First-principles data

compound; space group; case; functional; remark; result
orthorhombic SrCa₂Te₃; Immm; -; r²SCAN+rVV10; -; "44 component of the elastic stiffness tensor in Voigt notation 18.6 GPa; 55 component of the elastic stiffness tensor in Voigt notation 39.9 GPa; 66 component of the elastic stiffness tensor in Voigt notation 18.8 GPa"
Be15Al4O21; P31m; -; HSE; -; computed electronic band gap 8.8 eV
CsErS2; P63/mmc; -; r²SCAN+rVV10; without LO-TO splitting; ω_max(Γ) 294 cm⁻¹
monoclinic CaAu₃InAl; C2/c; -; r²SCAN; -; "electric field gradient (EFG) V_zz at calcium nuclei 1.61 ×10²¹ V/m²; Ca quadrupolar asymmetry parameter η_Q 0.33; Ca NQCC (absolute value) 1.59 MHz; max. NQR freq. (Ca) 0.337 MHz; electric field gradient (EFG) V_zz at indium nuclei 22.2 ×10²¹ V/m²; In quadrupolar asymmetry parameter η_Q 0.12"
I4/mcm Ta2B(211) on P-3m1 PtSe2(0001); -; -; r²SCAN+rVV10; -; "W_sep 1.90 J m-2; minimum interfacial distance 2.04 angstrom; ΔΦ (Ta₂B relative to PtSe₂) -0.30 eV"
Ag2FeSn3Se8; R-3m; -; r²SCAN; -; bulk modulus B_0 59 GPa
monoclinic MgCrP₂O₇; P2₁/c; -; r²SCAN+U; -; "Cr 3d orbital occupancy per atom 4.4; mean energy of the filled chromium 3d states measured from the valence band edge -1.59 eV; P 3p orbital occupancy per atom 1.0; mean energy of the filled phosphorus 3p states measured from the valence band edge -7.72 eV; O 2p orbital occupancy per atom 5.0; mean energy of the filled oxygen 2p states measured from the valence band edge -5.55 eV"
triclinic Sr₄ZrPb₃O₁₂; P1̄; -1.6% biaxial strain parallel to (010); HSE; -; computed electronic band gap 2.4 eV
orthorhombic HfZn₂Ge₂; Cmcm; -; r²SCAN; -; Fermi-level density of states 0.26 per eV per atom
orthorhombic DyIrGe₂; Immm; -; r²SCAN; -; V/N 19 Å³/atom
rhombohedral ZnIn₂GeO₆; R3; -; r²SCAN; -; 15 component of the elastic stiffness tensor in Voigt notation -2.7 GPa
CoPt2; I4/mmm; -; r²SCAN; -; "Co-3d N(E_F) per eV per Co atom 0.91; Pt-5d N(E_F) per eV per Pt atom 0.37"
orthorhombic Sc₃Ir₂Cu; Cmmm; -; r²SCAN; -; V/N 17 Å³/atom
orthorhombic LiLuMnO₃; Cmcm; -; r²SCAN+U; -; "nearest-neighbour Li–O distance 1.87 angstrom; nearest-neighbour Mn–O distance 1.93 angstrom; nearest-neighbour Lu–O distance 2.25 angstrom"
Hf2S3Se; Pm; neutral S interstitial, 24-atom cell, from the pure elements; HSE06+D3(BJ); doubtful: it includes the strain energy of another functional's geometry; energy of formation 1.0 eV
1L-GeSe contacted by VTe₂; -; -; r²SCAN+rVV10; -; "rigid work of separation 0.340 J m-2; interlayer spacing at the contact 3.483 angstrom; WF of the contact 4.761 eV; change in vacuum level upon adsorption of the 2D material 0.015 eV"